Simulation summary

the study of adsorption in HSE06 (starting from r2SCAN's structures) run on hexagonal Nb5N6 in P63/mcm, no. 193, (10-12) slab finished: HSE06 ΔE_ads(H) = -0.79 eV
the study of adsorption in HSE06 (starting from r2SCAN+rVV10's structures) run on ullmannite-type IrSbSe, (100) slab (remark: at this coverage) finished: HSE06 ΔE_ads(H) = -0.68 eV
the study of adsorption in HSE06 (starting from r2SCAN's structures) run on atokite (Pd3Sn), (111) slab finished: HSE06 ΔE_ads(H) = -0.69 eV, E_ads of CO (HSE06) = -1.677 eV, HSE06 adsorption energy difference E_ads(H) − E_ads(CO) = 0.98 eV
the study of adsorption in HSE06 (starting from r2SCAN's structures) run on Zr10Ga3Sb3 in P-62m, (0001) surface (remark: on one of two sides that nearly tie) finished: HSE06 ΔE_ads(H) = -1.709 eV